Calculated properties

Within DFT (PBEsol), stishovite (SiO2) is found to have a volume of the unit cell (6 atoms) of 47.77 Å³.

Within r2SCAN+rVV10, YLaSb (P4/nmm) is found to have a unit cell volume of 186.4 Å³ and a number of atoms in the cell of 6.

RbTlIn2I3Cl (Pm) was studied in DFT (PBEsol), where its conventional cell volume equals 319.4 Å³ and its number of formula units Z equals 1.

TaCoCa2O6 (P21/c) was studied in r2SCAN meta-GGA, where its volume of the conventional unit cell equals 220.2 Å³ and its number of atoms in the cell equals 20.

rhombohedral AlF3 was studied in r2SCAN+D3(BJ)-ATM, where its volume of the conventional unit cell (hexagonal axes) equals 253.7 Å³ and its number of formula units Z equals 6.

NbMoVS6 (Cm) was studied in HSE06+D3(BJ), where its volume of the unit cell equals 300.1 Å³ and its number of atoms in the cell equals 18.

Within RPBE, filled skutterudite Os4EuSb12 is found to have a unit-cell volume (34 atoms) of 855.4 Å³ and a volume per atom of 25.16 Å³.

Within HSE06 hybrid DFT, GaFe (Pm-3m) is found to have a unit cell volume of 27.70 Å³ and a number of atoms in the cell of 2.

Within r2SCAN meta-GGA, Ga3ZnTh4 (Imm2) is found to have a conventional cell volume of 409.8 Å³, a number of formula units Z of 2 and a volume per atom of 25.61 Å³.

Within r2SCAN meta-GGA, Co7Ge2 (P21/m) is found to have a conventional cell volume of 202.3 Å³ and a number of formula units Z of 2.

Al2B4N5As (Cm) was studied in r2SCAN+rVV10 (remark: doubtful: the cells may differ in a second way, such as a distortion that only some of them made, so their differences needn't come from the stated change), where its volume of the conventional unit cell (Z = 2) equals 223.2 Å³.

half-Heusler PtTiGe (F-43m) was studied in PET-MAD-S 1.6+D3(BJ) (machine-learned potential), where its unit cell volume (12 atoms) equals 207.5 Å³.

Within r2SCAN meta-GGA, WB6 (C2/m) is found to have a conventional cell volume of 1182 Å³ and a number of atoms in the cell of 140.

normal spinel Ga2CoO4 was studied in DFT (PBEsol), where its cell volume V (Z = 8) equals 578.8 Å³.

Zn9Pt2Ba3 (Immm) was studied in r2SCAN meta-GGA, where its unit cell volume equals 627.8 Å³ and its number of formula units Z equals 2.

K6O2Te (P-31m) was studied in SevenNet-l3i5 (machine-learned potential), where its cell volume (9 atoms) equals 297.6 Å³.